Calculations on SrPbAlTaO6 (F-43m, #216) with r²SCAN yield a unit cell volume (40 atoms) of 478.8 Å³.
With r2SCANh, we obtain for Hf11MoN16 (P2, #3) a unit cell volume (28 atoms) of 300.4 Å³ and a volume per atom of 10.73 Å³.
Calculations on SrMgZnSi2 (I-4m2) with GGA-PBEsol yield a unit cell volume (Z = 2) of 202.1 Å³.
With r²SCAN, we obtain for Mg2RuSn (P63/mmc, #194) a unit cell volume of 154.4 Å³ and a number of atoms in the cell of 8.
With rigid-ion Morse (force field), we obtain for Sc2ZnSnO6 (P-6m2) a unit cell volume of 123.0 Å³, a number of atoms in the cell of 10 and a volume per atom of 12.30 Å³.
With r2SCAN+rVV10, we obtain for Lu3As2Te (P63/mmc, #194) a unit cell volume (Z = 2) of 287.6 Å³ and a volume per atom of 23.97 Å³.
Calculations on Al3N2Sb (P3m1, #156) with r²SCAN yield a unit cell volume (Z = 1) of 93.99 Å³.
With GGA-PBEsol, we obtain for Ba2PbZr3O9 (P4/mmm) a unit cell volume of 217.2 Å³ and a number of formula units Z of 1.